cubic BaTiO3 by DFT-HSE06 => volume of the unit cell (5 atoms) 62.85 Å³
RhPd8As (space group Cmcm) by DFT-PBE => cell volume V 626.0 Å³, number of atoms in the cell 40
ZrMoO4 (space group P2_1/c) by DFT-r2SCAN => unit cell volume 820.8 Å³, number of atoms in the cell 72
TiVO4 (space group I-4m2) by MACE-MPA-0 (machine-learned potential) => conventional cell volume 139.5 Å³, number of atoms in the cell 12
Pb5SnS3Se3 (space group Cm) by DFT-PBE => volume of the conventional unit cell 678.5 Å³, number of formula units Z 2, volume per atom 28.27 Å³
Tb3Ag3Ga8 (space group Immm) by DFT-r2SCAN => unit-cell volume 526.4 Å³, number of formula units Z 2, volume per atom 18.80 Å³
AlB3As4 (space group Imm2) by GFN1-xTB (tight binding) (remark: doubtful: it relaxed to a cell whose proportions differ from the given one's by over 8%) => unit cell volume 267.3 Å³, number of formula units Z 2
La2HfZrN2O4 (space group C2) by DFT-PBEsol => unit cell volume (20 atoms) 275.7 Å³
L12 Ag3Mg (space group Pm-3m) by vdW-DF3-opt1 => cell volume 68.69 Å³, number of atoms in the cell 4
Ti4CN3 (space group P4/mmm) by PET-OMAD-S (machine-learned potential) => volume of the conventional unit cell (8 atoms) 75.33 Å³, volume per atom 9.416 Å³
A15 W by revTPSS => cell volume V (8 atoms) 125.8 Å³
Na2CaSb2 (space group P4/mbm) by r2SCAN+rVV10 => unit-cell volume 308.7 Å³, number of formula units Z 2, volume per atom 30.87 Å³
H4MgCdO4 (space group C2/m) by PBEsol+D3(BJ) => conventional cell volume 167.8 Å³, number of atoms in the cell 20
Ti4GeSe10 (space group P-3m1) by rev-vdW-DF2 => cell volume (Z = 1) 325.9 Å³, volume per atom 21.73 Å³
AuCu3Sn4 (space group P-3m1) by SevenNet-l3i5 (machine-learned potential) => unit cell volume 162.8 Å³, number of formula units Z 1, volume per atom 20.35 Å³
RuGe (space group Pm-3m) by PET-OMAD-S (machine-learned potential) => unit cell volume 26.91 Å³, number of formula units Z 1
BiScWO6 (space group P3) by DFT-r2SCAN => unit cell volume (Z = 1) 122.1 Å³
BaSr3O4 (space group Cmmm) by DFT-r2SCAN => unit-cell volume 291.2 Å³, number of formula units Z 2
Y2ZrGeSe6 (space group C2/m) by r2SCAN+rVV10 => unit cell volume (20 atoms) 527.6 Å³, volume per atom 26.38 Å³
MnFe3PtNi3 (space group Imm2) by PET-OMat-S (machine-learned potential) => unit cell volume (Z = 2) 191.9 Å³
ZrS2IBr (space group P-1) by r2SCAN+D3(BJ) => cell volume V (10 atoms) 285.4 Å³
In4AsP3 (space group I-42m) by r2SCAN+rVV10 => unit cell volume (16 atoms) 417.8 Å³, volume per atom 26.11 Å³
In2O (space group Fd-3m) by DFT-r2SCAN => unit cell volume (24 atoms) 1431 Å³, volume per atom 59.63 Å³
SrYAu2Zn2 (space group C2/m) by DFT-PBEsol => unit cell volume 266.4 Å³, number of atoms in the cell 12